Computed values

Task: estimate the MS-B86bl result for tungsten diphosphide [Cmc21] (under biaxial strain of -2% in the (001) plane).
Answer: density of states within about 0.2 eV of the Fermi level 0.159 states/eV per atom, energy relative to the unstrained cell 16.12 meV/atom and mean in-plane stress, positive in tension -8.946 GPa

Task: estimate the HSE06 result for YPdGe2 [Cmcm].
Answer: density of states within about 0.2 eV of the Fermi level 0.258 states/eV per atom

Q: What does r²SCAN give for nickel monoboride [Cmcm]?
A: The density of states within about 0.2 eV of the Fermi level is 0.267 states/eV per atom, the mean Fermi velocity is 5.078 10⁵ m/s, the Drude plasma energy (mean over directions) is 5.077 eV and the resistivity times mean free path, ρλ (mean over directions) is 10.96 10⁻¹⁶ Ω m².

Q: What does LAK give for CdPdNiIn [F-43m] (constrained to the MgPdNiIn lattice)?
A: The density of states within about 0.2 eV of the Fermi level is 0.454 states/eV per atom, the mean Fermi velocity is 8.024 10⁵ m/s and the largest spin moment on one atom is 0.000 μB.

Q: What does LDA give for CaMg2Ga4 [I4/mmm]?
A: The density of states within about 0.2 eV of the Fermi level is 0.459 states/eV per atom.

Q: What does SOGGA11 give for Fe7Pd2 [P-3m1] (constrained to the Fe7Co2 lattice)?
A: The density of states within about 0.2 eV of the Fermi level is 1.112 states/eV per atom, the spin polarisation near the Fermi level is -60.01 % and the largest spin moment on one atom is 2.730 μB.

Task: estimate the r²SCAN result for MgSc3N [Pm-3m].
Answer: density of states within about 0.2 eV of the Fermi level 0.909 states/eV per atom, shear modulus (Hill average) 62.21 GPa, Young's modulus (Hill average) 153.7 GPa, elastic constant C11 150.4 GPa, elastic constant C12 69.84 GPa and elastic constant C44 83.27 GPa

Q: What does LDA give for RuIr3 [R-3m]?
A: The density of states within about 0.2 eV of the Fermi level is 0.927 states/eV per atom and the mean Fermi velocity is 6.448 10⁵ m/s.

Q: What does BEEF-vdW give for LaMn2O6 [P-31m]?
A: The density of states within about 0.2 eV of the Fermi level is 0.517 states/eV per atom, the spin polarisation near the Fermi level is 100 % and the largest spin moment on one atom is 2.449 μB.

Task: estimate the HSE06 result for NiZn2Si [I4/mmm].
Answer: density of states within about 0.2 eV of the Fermi level 0.330 states/eV per atom, mean Fermi velocity 8.094 10⁵ m/s, shear modulus (Hill average) 36.05 GPa, Young's modulus (Hill average) 98.75 GPa, elastic constant C11 186.8 GPa and elastic constant C12 111.8 GPa

Task: estimate the HISS result for ZrRuCuZn [Pmmm].
Answer: density of states within about 0.2 eV of the Fermi level 0.521 states/eV per atom and mean Fermi velocity 4.504 10⁵ m/s

Q: What does HSE06 give for NiO2F [C2221]?
A: The density of states within about 0.2 eV of the Fermi level is 0.363 states/eV per atom.